Ba2VN3 (No. 64), neutral vanadium vacancy (Vac_V), V-rich growth conditions by r2SCAN meta-GGA -> ΔE_f 7.29 eV
BaNi2(PO4)2 (No. 148), neutral nickel vacancy (V_Ni), Ni-rich growth conditions by r2SCAN+U -> ΔE_f 5.12 eV